{"compound": "Zn3SbTe2", "space_group": "Cc", "method": "r2SCAN+rVV10", "net magnetic moment [μB/formula unit]": 0.00}
{"compound": "Pt2In3", "space_group": "P-3m1", "method": "r2SCAN+rVV10", "net magnetic moment [μB/formula unit]": 0.00}
{"compound": "CoCrO3", "space_group": "R-3", "method": "DFT (r2SCAN)", "net magnetic moment [μB/formula unit]": 0.00}
{"compound": "SrLaCr2As4", "space_group": "P21/m", "method": "DFT (PBE)", "net magnetic moment [μB/formula unit]": 0.00}
{"compound": "tetragonal CsRb₂OCl", "space_group": "I4/mcm, #140", "method": "DFT (PBEsol)", "net magnetic moment [μB/formula unit]": 0.00}
{"compound": "trigonal Zr₂AgH₃", "space_group": "P3̄m1, #164", "method": "DFT (r2SCAN)", "net magnetic moment [μB/formula unit]": 0.00}
{"compound": "defect chalcopyrite ZnGa2S4", "space_group": "I-4", "method": "r2SCAN+rVV10", "net magnetic moment [μB/formula unit]": 0.00}
{"compound": "Zn5Al18O32", "space_group": "P-42m", "method": "hybrid DFT (HSE06)", "net magnetic moment [μB/formula unit]": 0.00}
{"compound": "tetragonal CaFe₂Si₂N", "space_group": "I4/mmm, #139", "method": "MS-PBEl", "remark": "another spin order may be lower", "net magnetic moment [μB/formula unit]": 3.00}
{"compound": "orthorhombic TiSn₇O₁₆", "space_group": "Pmmm, #47", "method": "r2SCAN+rVV10", "net magnetic moment [μB/formula unit]": 0.00}
{"compound": "IrO2", "space_group": "P42/mnm", "method": "r2SCAN+rVV10", "net magnetic moment [μB/formula unit]": 0.00}
{"compound": "tetragonal MnAlSi", "space_group": "P4/nmm, #129", "method": "DFT (PBE)", "net magnetic moment [μB/formula unit]": 1.66}
{"compound": "trigonal KDy(SO₄)₂", "space_group": "P3̄m1, #164", "method": "DFT (r2SCAN)", "remark": "4f moments left out", "net magnetic moment [μB/formula unit]": 0.00}
{"compound": "orthorhombic Pb₃Fe₂F₁₀", "space_group": "Immm, #71", "method": "DFT (r2SCAN)", "net magnetic moment [μB/formula unit]": 0.00}
{"compound": "monoclinic MnCr₄O₇", "space_group": "Cc, #9", "method": "DFT (r2SCAN)", "net magnetic moment [μB/formula unit]": 0.00}
{"compound": "orthorhombic YGe", "space_group": "Pnma, #62", "method": "DFT (r2SCAN)", "net magnetic moment [μB/formula unit]": 0.00}
{"compound": "cubic Pb₂FeBiO₆", "space_group": "Fm3̄m, #225", "method": "DFT (PBE)", "remark": "not the ground state; doubtful: the k-mesh, or the interpolation on it, may be too coarse", "net magnetic moment [μB/formula unit]": 2.89}
{"compound": "hexagonal Hf₅AlSn₃", "space_group": "P6₃/mcm, #193", "method": "DFT (r2SCAN)", "net magnetic moment [μB/formula unit]": 0.00}
{"compound": "tetragonal Fe₄Pt", "space_group": "I4/m, #87", "method": "DFT (r2SCAN)", "net magnetic moment [μB/formula unit]": 11.92}
{"compound": "cubic Fe₄HfMnO₈", "space_group": "F4̄3m, #216", "method": "DFT (PBE)", "remark": "not the ground state", "net magnetic moment [μB/formula unit]": 21.98}
{"compound": "Cs2SF6", "space_group": "Pc", "method": "DFT (r2SCAN)", "net magnetic moment [μB/formula unit]": 0.00}
{"compound": "trigonal NaMgNiF₆", "space_group": "P3̄1c, #163", "method": "DFT (r2SCAN)", "net magnetic moment [μB/formula unit]": 0.00}
{"compound": "YCrNbO7", "space_group": "P21/c", "method": "r2SCAN+rVV10", "net magnetic moment [μB/formula unit]": 0.00}
{"compound": "ThTeO5", "space_group": "C2/c", "method": "DFT (r2SCAN)", "net magnetic moment [μB/formula unit]": 0.00}
{"compound": "tetragonal CrWMn₂Rh₁₂", "space_group": "I4/mmm, #139", "method": "vdW-DF2", "remark": "another spin order may be lower", "net magnetic moment [μB/formula unit]": 7.03}
{"compound": "orthorhombic Sc₃Hf₆Ir₆PdPt₂Bi₃Sb₆", "space_group": "Imm2, #44", "method": "DFT (r2SCAN)", "net magnetic moment [μB/formula unit]": 0.00}
{"compound": "triclinic Fe₄Co₄SiGe₃", "space_group": "P1̄, #2", "method": "HSE12s", "remark": "doubtful: the cells may be in different spin or electronic states, so their differences needn't come from the stated change; another spin order may be lower", "net magnetic moment [μB/formula unit]": 17.93}
{"compound": "monoclinic Cu₂CoSiS₄", "space_group": "Pc, #7", "method": "hybrid DFT (HSE06)", "remark": "not the ground state", "net magnetic moment [μB/formula unit]": 3.00}
{"compound": "tetragonal UV₂Si₂C", "space_group": "P4/mmm, #123", "method": "DFT (r2SCAN)", "net magnetic moment [μB/formula unit]": 0.00}
{"compound": "cochromite (cobalt chromite)", "method": "DFT (r2SCAN)", "net magnetic moment [μB/formula unit]": 3.00}
{"compound": "cubic Cs₂SiH₆", "space_group": "Fm3̄m, #225", "method": "DFT (r2SCAN)", "net magnetic moment [μB/formula unit]": 0.00}
{"compound": "tetragonal Co₂HfPt₂", "space_group": "I4/mmm, #139", "method": "DFT (PBEsol)", "remark": "another spin order may be lower", "net magnetic moment [μB/formula unit]": 3.15}